Within HSE, Cu2InGaSe2Te2 in C2 (-3% biaxial strain in the (001) plane) is found to have a computed smallest direct gap of 0.931 eV, an energy relative to the unstrained cell of 15.49 meV/atom and a mean in-plane stress, positive in tension of -3.200 GPa.
C33H33Fe3MoO3P3 in R3, rhombohedral was studied in r²SCAN+rVV10, where its electrons per atom (filled shells, C 2p) equals 2.8, its band centre from the valence band top (filled shells, C 2p) equals -5.21 eV, its electrons per atom (filled shells, P 3p) equals 3.1, its band centre from the valence band top (filled shells, P 3p) equals -4.66 eV, its electrons per atom (filled shells, O 2p) equals 4.5 and its band centre from the valence band top (filled shells, O 2p) equals -6.34 eV.
Within r²SCAN, Zr3In2Zn in P4/mmm, tetragonal is found to have a resistivity from phonons at 300 K (in the basal plane) of 23.00 μΩ cm, a resistivity from phonons at 300 K (along c) of 111.6 μΩ cm, an electron-phonon coupling constant λ of 0.375 and an electrons' mean free path at 300 K of 6.703 nm.
Within HSE, W on Ga's site in amorphous InGaZnO4 (mean over sites) (remark: this method failed its lab check; a learned potential made the glass; only 3 of 6 sites gave a value) is found to have an effective correlation energy U (charge +2) of 0.45 eV.
NaSrNiH6 in F-43m, cubic was studied in r²SCAN, where its shear modulus equals 25 GPa and its Young's modulus equals 62 GPa.
LaAuSb in P3m1, trigonal was studied in r²SCAN+rVV10, where its absorption of a small sphere in water (400 to 700 nm) equals 14 μm²/μm³ and its absorption of a small sphere in water (700 to 1350 nm) equals 4.1 μm²/μm³.
Within G0W0 from r²SCAN, Rb3SbF6 in P21/c, monoclinic (gap: G0W0) is found to have a computed least direct gap by G0W0, before the exciton of 7.38 eV.
Within r²SCAN, LiMnTeO6 in P312, trigonal is found to have a field gradient's asymmetry (Te) of 0.00, a field gradient Vzz (O) of 7.62 ×10²¹ V/m², a field gradient's asymmetry (O) of 0.73, a quadrupole coupling size (O) of 4.72 MHz and a highest NQR line (O) of 1.31 MHz.